Calculated properties

Crystal; Symmetry; Method; Result
PrCuAl; P-62m; r2SCAN meta-GGA; "Pr 5d projected DOS at the Fermi level (states/eV per Pr atom) 1.03; Cu 3d projected DOS at the Fermi level (states/eV per Cu atom) 0.098; Al 3p projected DOS at the Fermi level (states/eV per Al atom) 0.47"
Ca4ZnGa3; Pmm2; r2SCAN meta-GGA; "Ca 3d projected DOS at the Fermi level (states/eV per Ca atom) 0.42; Zn 3d projected DOS at the Fermi level (states/eV per Zn atom) 0.008; Ga 4s projected DOS at the Fermi level (states/eV per Ga atom) 0.023; Ga 4p projected DOS at the Fermi level (states/eV per Ga atom) 0.56"
MgCuSn2P4; I-4; r2SCAN meta-GGA; "Cu 3d projected DOS at the Fermi level (states/eV per Cu atom) 0.62; Sn 5s projected DOS at the Fermi level (states/eV per Sn atom) 0.011; Sn 5p projected DOS at the Fermi level (states/eV per Sn atom) 0.081; P 3p projected DOS at the Fermi level (states/eV per P atom) 0.63"
La2Ru3IrGe4; P-4m2; r2SCAN meta-GGA; "La 5d projected DOS at the Fermi level (states/eV per La atom) 0.56; La 4f projected DOS at the Fermi level (states/eV per La atom) 0.068; Ru 4d projected DOS at the Fermi level (states/eV per Ru atom) 0.46; Ir 5d projected DOS at the Fermi level (states/eV per Ir atom) 0.25; Ge 4s projected DOS at the Fermi level (states/eV per Ge atom) 0.027; Ge 4p projected DOS at the Fermi level (states/eV per Ge atom) 0.19"
Ba2ZnTcO6; Fm-3m; r2SCAN meta-GGA; "Ba 5d projected DOS at the Fermi level (states/eV per Ba atom) 0.090; Zn 3d projected DOS at the Fermi level (states/eV per Zn atom) 0.013; Tc 4d projected DOS at the Fermi level (states/eV per Tc atom) 2.26; O 2p projected DOS at the Fermi level (states/eV per O atom) 0.30"
CsYbGaTe3; Cmcm; r²SCAN+rVV10; "Yb 5d projected DOS at the Fermi level (states/eV per Yb atom) 0.040; Yb 4f projected DOS at the Fermi level (states/eV per Yb atom) 3.62; Ga 4s projected DOS at the Fermi level (states/eV per Ga atom) 0.15; Ga 4p projected DOS at the Fermi level (states/eV per Ga atom) 0.082; Te 5s projected DOS at the Fermi level (states/eV per Te atom) 0.008; Te 5p projected DOS at the Fermi level (states/eV per Te atom) 0.071"
Li2Mg6Au; P-3m1; r2SCAN meta-GGA; Au 5d projected DOS at the Fermi level (states/eV per Au atom) 0.031
YPaS3; Pnma; r2SCAN meta-GGA; "Y 4d projected DOS at the Fermi level (states/eV per Y atom) 0.30; Pa 6d projected DOS at the Fermi level (states/eV per Pa atom) 0.20; Pa 5f projected DOS at the Fermi level (states/eV per Pa atom) 0.98; S 3p projected DOS at the Fermi level (states/eV per S atom) 0.030"
Sc6CuIn5; Cmmm; r2SCAN meta-GGA; "Sc 3d projected DOS at the Fermi level (states/eV per Sc atom) 0.75; Cu 3d projected DOS at the Fermi level (states/eV per Cu atom) 0.13; In 5s projected DOS at the Fermi level (states/eV per In atom) 0.008; In 5p projected DOS at the Fermi level (states/eV per In atom) 0.23"
Ba6Pd2P; Pnnm; r2SCAN meta-GGA; "Ba 5d projected DOS at the Fermi level (states/eV per Ba atom) 0.52; Pd 4d projected DOS at the Fermi level (states/eV per Pd atom) 0.026; P 3p projected DOS at the Fermi level (states/eV per P atom) 0.24"
NbNi2Pd3; Cmmm; r2SCAN meta-GGA; "Nb 4d projected DOS at the Fermi level (states/eV per Nb atom) 0.96; Ni 3d projected DOS at the Fermi level (states/eV per Ni atom) 0.91; Pd 4d projected DOS at the Fermi level (states/eV per Pd atom) 0.29"
BiPdTe; Pmn21; r²SCAN+rVV10; "Bi 6s projected DOS at the Fermi level (states/eV per Bi atom) 0.082; Bi 6p projected DOS at the Fermi level (states/eV per Bi atom) 0.41; Pd 4d projected DOS at the Fermi level (states/eV per Pd atom) 0.40; Te 5s projected DOS at the Fermi level (states/eV per Te atom) 0.048; Te 5p projected DOS at the Fermi level (states/eV per Te atom) 0.56"
TiPdAuIn; F-43m; r2SCAN meta-GGA; "Ti 3d projected DOS at the Fermi level (states/eV per Ti atom) 1.41; Pd 4d projected DOS at the Fermi level (states/eV per Pd atom) 0.23; Au 5d projected DOS at the Fermi level (states/eV per Au atom) 0.13; In 5s projected DOS at the Fermi level (states/eV per In atom) 0.022; In 5p projected DOS at the Fermi level (states/eV per In atom) 0.29"
Sn2SbTe; R-3m; r²SCAN+rVV10; "Sn 5s projected DOS at the Fermi level (states/eV per Sn atom) 0.21; Sn 5p projected DOS at the Fermi level (states/eV per Sn atom) 0.25; Sb 5s projected DOS at the Fermi level (states/eV per Sb atom) 0.021; Sb 5p projected DOS at the Fermi level (states/eV per Sb atom) 0.64; Te 5s projected DOS at the Fermi level (states/eV per Te atom) 0.021; Te 5p projected DOS at the Fermi level (states/eV per Te atom) 0.58"
Pa2ZnSi3; P-6m2; r2SCAN meta-GGA; "Pa 6d projected DOS at the Fermi level (states/eV per Pa atom) 0.48; Pa 5f projected DOS at the Fermi level (states/eV per Pa atom) 2.05; Zn 3d projected DOS at the Fermi level (states/eV per Zn atom) 0.027; Si 3p projected DOS at the Fermi level (states/eV per Si atom) 0.17"
LiAg2F4; Fddd; r2SCAN meta-GGA; "Ag 4d projected DOS at the Fermi level (states/eV per Ag atom) 0.57; F 2p projected DOS at the Fermi level (states/eV per F atom) 0.14"